Calculated properties

Calculations on CsH2PO4 (P2_1/c) with r²SCAN yield a splitting of the top two valence bands of 0.00 eV. Calculations on NiAs(10-11) grown on TlErS2(0001) with r2SCAN+rVV10 yield a shortest nearest-neighbor distance across the interface of 2.54 angstrom and an interface dipole barrier of 0.72 eV.